r2SCAN meta-GGA gives RbBrI$_6$ [C2/m] (in the CsBrI$_6$ lattice) a calculated energy band gap of 1.16 eV. r2SCAN meta-GGA gives HgGeS$_3$ [P-1] a bandgap (r2SCAN, SOC not included) of 2.14 eV. r2SCAN meta-GGA predicts that Hf$_2$Ge [I4/mcm] has a mean atomic volume of 19.1 Å3/atom. r2SCAN meta-GGA gives Zr$_5$CSb$_3$ [P6$_3$/mcm] a ħω_p of 2.2 eV, a square root of the mean-square Fermi velocity of 0.24 ×10⁶ m/s, a N(E$_F$) for both spins of 0.66 per eV per atom, an electron-phonon coupling strength of 0.70, a transport e-ph coupling strength (λ$_{tr}$) of 0.72 and a phonon energy ħω where cumulative λ$_{tr}$(ω) reaches λ$_{tr}$/2 of 15 meV.